Computed values

HfO2 (Pca21), complex of La on the Hf site and La on the Hf site by HSE06 (remark: the host may rearrange around La_Hf–La_Hf(+1); the host may rearrange around La_Hf(+1)) → binding energy (positive if they attract) (La_Hf(0) + La_Hf(+1) → La_Hf–La_Hf(+1)) 0.53 eV
HfZrO4 (Pc), Al on Zr's site next to Ga on Hf's site, an ordered alloy by PBE0 (remark: some electrons of Al_Zr–Ga_Hf(-4) may be the host's own; the host may rearrange around Al_Zr–Ga_Hf(-4); some electrons of Ga_Hf(-3) may be the host's own; the host may rearrange around Ga_Hf(-3)) → binding energy (positive if they attract) (Al_Zr(-1) + Ga_Hf(-3) → Al_Zr–Ga_Hf(-4)) -0.06 eV
wurtzite GaN (P63mc), complex of P on the N site and the N self-interstitial by HSE06 (remark: P_N–N_i(+5) has rearranged away from the named sites; P_N–N_i(+5) may not be converged; the host may rearrange around P_N–N_i(+5)) → binding energy (positive if they attract) (Fermi level at the valence band's top) 3.31 eV
zinc-blende SiC, complex of B on the Si site and a C monovacancy by HSE06 → binding energy (positive if they attract) (B_Si(-1) + v_C(+2) → B_Si–v_C(+1)) 2.34 eV